Calculations on ordered ZnGeTe0.75Se0.25 (P3m1) with DFT-LDA yield a formation energy of 0.05 eV/atom.

With r2SCAN+rVV10 with HSE06 band edges, we obtain for Cmcm ZrSi2(010) on Fm-3m Be2C(111) (remark: this method failed a lab check: a barrier's change between two metals on one substrate) an electron barrier of 0.93 eV and a hole barrier of 0.98 eV.

Calculations on MgGeP2 (I-42d) (+3% biaxial strain in the (001) plane) with HSE yield a mean electron effective mass of 0.36 m_e.

Calculations on a Se_O center (2-fold site) in MgVO3 (Cmcm) (1 out of 18) with optB88-vdW+U yield a net spin moment of the cell of 6 μB and a largest spin moment on one atom of 1.107 μB.

With GGA-PBEsol, we obtain for Mo3Nb (Cmcm) (remark: without LO-TO splitting) a highest zone-center phonon frequency of 270 cm-1.

Calculations on Ca2Ni3B6 (Cmmm) with r²SCAN yield a unscreened plasma energy of free electrons of 3.47 eV, a least unscreened plasma energy over polarisations of 2.92 eV, a lowest plasmon of 17.54 eV, a plasmonic quality −ε1/ε2 at 633 nm of 0.23, a sunlight absorbed by an opaque piece of 41 % and a daylight through a 10 nm film of 27 %.

Calculations on RbBi3S5 (Pnma) with r2SCAN+rVV10 yield a calculated band gap of 1.70 eV.

With r²SCAN, we obtain for MgAg2 (I4/mmm) a resistivity times mean free path along worst axis of 9.44 ×10⁻¹⁶ Ω m².

With r²SCAN, we obtain for stannite-type Cu2HgSnTe4 a volume of 30.3 Å³/atom.

Calculations on α-SrSiO3 (C2/c) with r2SCAN shifted to the HSE06 gap yield a refractive index at 589 nm (at 3° from a) of 1.61, a refractive index at 589 nm (along b) of 1.61 and a refractive index at 589 nm (nearly perpendicular to the ab plane) of 1.64. As measured, SrSiO3 (C2/c) has a refractive index of 1.599 (at 589 nm, in the basal plane).

With r²SCAN, we obtain for Rh4Si3P (Pm) (remark: metallic, and in good metals electrons carry most of the heat) a bulk over shear modulus of 1.99, a longitudinal sound speed of 6.57 km/s, a transverse sound speed of 3.60 km/s, a mean sound speed of 4.02 km/s, a Debye temperature of 499 K and a minimum lattice thermal conductivity of 1.3 W/(m K).

Calculations on Lu2ZrN2 (R-3m) with PET-OMAD-S (machine-learned potential) (remark: doubtful: it includes the strain energy of another functional's geometry) yield a formation energy of -1.52 eV/atom.

With HSE, we obtain for BaAgBiTe3 (P21/m) a calculated band gap of 1.29 eV.

With r2SCAN+rVV10, we obtain for CsRb2Cl3 (Immm) an electron mass (along a) of 0.43 m_e, an electron mass (along b) of 0.43 m_e and an electron mass (along c) of 0.44 m_e.

With r2SCAN+U, we obtain for BaCoNb2O8 (P-1) a quadrupole coupling size (Co) of 136 MHz, a highest NQR line (Co) of 27.6 MHz, a field gradient Vzz (Nb) of 8.35 ×10²¹ V/m², a field gradient's asymmetry (Nb) of 0.86, a quadrupole coupling size (Nb) of 64.6 MHz and a highest NQR line (Nb) of 10.1 MHz.

With r2SCAN with HSE06 band edges, we obtain for a V_O center in BaZrO3 (R-3c) (remark: further charges may be stable) a zero phonon line (hole capture at charge +1) of 3.30 eV, a mean phonon energy (hole capture at charge +1) of 56 meV and an emission peak if radiative (hole capture at charge +1) of 2.42 eV.

Calculations on Zn5Pb (R32) with HSE (remark: without LO-TO splitting) yield a highest zone-center phonon frequency of 169 cm-1.

With r²SCAN, we obtain for TaCoAu (Cmcm) (remark: With all its spins parallel, the crystal lies 28 meV per spin above this order in r2SCAN, which is far more than in the model. So its spins don't follow the model, and none of these values can be relied on) a mean spins with what they induce (Co) of 0.91 μB.

With r2SCAN + spin-orbit coupling, we obtain for electrons in Sr2SnS4 (Ama2) a highest power factor over relaxation time (300 K) of 2.5 ×10¹⁰ W/(m K² s), a highest power factor over relaxation time (600 K) of 5.2 ×10¹⁰ W/(m K² s) and a highest power factor over relaxation time (900 K) of 6.7 ×10¹⁰ W/(m K² s).

With r2SCAN shifted to the HSE06 gap + spin-orbit coupling, we obtain for LiSr2(CN2)I3 (Fd-3m) an onset of direct absorption at 10 per μm of 5.63 eV, a direct absorption at 589 nm of 0.00 per μm and an efficiency of an ideal solar cell 0.5 μm thick by direct absorption of 0.0 %.

Calculations on Ca2CdP2 (Cmc21) (bands: hse06, direction: fastest, kelvin: 300, field: 100, length: 50, height: 0.5) with ensemble Monte Carlo (on r2SCAN's valleys corrected by HSE06, with an input set by hand) (remark: with an input chosen by hand) yield a maximum drift velocity of electrons of 1.53 10⁷ cm/s, a field at which electrons reach 90% of their maximum velocity of 81 kV/cm, a fall of the electrons' velocity between the field of its maximum and twice that field of 20 %, a drift velocity of electrons at 100 kV/cm of 1.49 10⁷ cm/s, a mean energy of electrons at 100 kV/cm of 0.126 eV and a mean velocity of electrons over their first 50 nm at 100 kV/cm of 1.47 10⁷ cm/s.

With r2SCAN+rVV10, we obtain for SrAl2Se4 (Cccm) a field gradient Vzz (Sr) of 2.88 ×10²¹ V/m², a field gradient's asymmetry (Sr) of 0.41, a quadrupole coupling size (Sr) of 21.2 MHz, a highest NQR line (Sr) of 3.49 MHz, a field gradient Vzz (Al) of -0.85 ×10²¹ V/m² and a field gradient's asymmetry (Al) of 0.30.

With r2SCAN with HSE06's shift, we obtain for a-Si0.68B0.17Al0.09Ba0.06O1.294N0.344 (remark: a learned potential made the glass) a calculated Tauc gap of 5.710 eV and a refractive index at 633 nm of 1.599.

Calculations on CaMo2O4 (Cmcm) with r2SCAN+U yield an electron mass (along a) of 0.99 m_e, an electron mass (along b) of 3.4 m_e and an electron mass (along c) of 3.7 m_e.